ZrAu4Al2 (#62) / DFT-r2SCAN / density of states at the Fermi level 0.36 per eV per atom
Sc2NbMn5B2 (#127) / DFT-r2SCAN / density of states at the Fermi level 0.52 per eV per atom
Mn2CuSn2 (Pmma) / DFT-r2SCAN / density of states at the Fermi level 0.41 per eV per atom
LaCu4Ge2 (#65) / DFT-r2SCAN / density of states at the Fermi level 0.30 per eV per atom
Y6SnSe5 (#12) / r²SCAN+rVV10 / density of states at the Fermi level 0.39 per eV per atom
La2Ni4InSn3 (#115) / DFT-r2SCAN / density of states at the Fermi level 0.70 per eV per atom
Mg3Pd2Ga (#123) / DFT-r2SCAN / density of states at the Fermi level 0.30 per eV per atom
AgIn5Ga (C2/c) / DFT-r2SCAN / density of states at the Fermi level 0.41 per eV per atom
ScZrAu (#62) / DFT-r2SCAN / density of states at the Fermi level 0.37 per eV per atom
Sc3O2N (#71) / DFT-r2SCAN / density of states at the Fermi level 0.30 per eV per atom
LaNiPO (#129) / DFT-r2SCAN / density of states at the Fermi level 0.33 per eV per atom
La3RhNTe (P21/m) / r²SCAN+rVV10 / density of states at the Fermi level 0.50 per eV per atom
Sc4RhInGa2 (#166) / DFT-r2SCAN / density of states at the Fermi level 0.45 per eV per atom
Au3In2Bi2 (C2/m) / r²SCAN+rVV10 / density of states at the Fermi level 0.37 per eV per atom
YMgBi2 (#129) / r²SCAN+rVV10 / density of states at the Fermi level 0.27 per eV per atom
FrAu (#63) / DFT-r2SCAN / density of states at the Fermi level 0.014 per eV per atom
Ba3AuBi3 (#44) / r²SCAN+rVV10 / density of states at the Fermi level 0.13 per eV per atom
LaRhPdSn2 (#129) / DFT-r2SCAN / density of states at the Fermi level 0.49 per eV per atom
LaRhCuAl5 (#44) / DFT-r2SCAN / density of states at the Fermi level 0.32 per eV per atom
Ni2PdPt6 (#12) / DFT-r2SCAN / density of states at the Fermi level 0.77 per eV per atom
La6Ru2RhAu (#146) / DFT-r2SCAN / density of states at the Fermi level 0.55 per eV per atom
ZrTi2Rh (#71) / DFT-r2SCAN / density of states at the Fermi level 0.81 per eV per atom
Sr2Pd5Zn4 (Fmmm) / DFT-r2SCAN / density of states at the Fermi level 0.35 per eV per atom
MnCo10B3 (#225) / DFT-r2SCAN / density of states at the Fermi level 0.88 per eV per atom